{"compound": "Ho3CuGeS7", "space_group": "P63, No. 173", "method": "DFT (r2SCAN)", "remark": "signs depend on the cell's orientation", "piezo constant e14 [C m⁻²]": -0.08, "piezo constant e15 [C m⁻²]": -0.28, "piezo constant e31 [C m⁻²]": -0.29, "piezo constant e33 [C m⁻²]": 1.69}